[r²SCAN] tetragonal CaCoZnP in P4/nmm: computed band gap = 0.0 eV